Simulation summary

monoclinic NiRhCm2O6 in P21/c, no. 14; r2SCAN+U; mean net atomic charge of Ni from Bader analysis: 1.33 e; mean net atomic charge of Rh from Bader analysis: 1.49 e; Bader partial charge averaged over Cm sites: 2.16 e; mean net atomic charge of O from Bader analysis: -1.19 e
trigonal CsLiPdF6 in P312, no. 149; r2SCAN; mean net atomic charge of Cs from Bader analysis: 0.96 e; mean net atomic charge of Li from Bader analysis: 0.92 e; mean net atomic charge of Pd from Bader analysis: 1.89 e; mean net atomic charge of F from Bader analysis: -0.63 e